| Formula | Symmetry | Case | Theory | Remark | Photon energy at which absorption reaches 1 per μm [eV] |
|---|---|---|---|---|---|
| Lu2MoO6 | C2/c | gap: HSE06, wavelength: 589, thickness: 500 | r²SCAN with independent particles and HSE06's gap, where absorption reaches 1 per μm | 0.59 eV above the gap | 3.78 |
| SSiTe | P2_1/c | - | r²SCAN+rVV10 with independent particles and HSE06's gap, where absorption reaches 1 per μm | by direct transitions alone, 0.14 eV above the indirect gap | 2.81 |
| Ba3N2O5Ta2 | Cmc2_1 | gap: own, wavelength: 589, thickness: 500 | r²SCAN with independent particles and r²SCANh's gap, where absorption reaches 1 per μm | - | 2.52 |
| Al2O4Sn | Ama2 | gap: HSE06, wavelength: 589, thickness: 500 | r²SCAN with independent particles and HSE06's gap, where absorption reaches 1 per μm | by direct transitions alone, 0.05 eV above the indirect gap | 4.73 |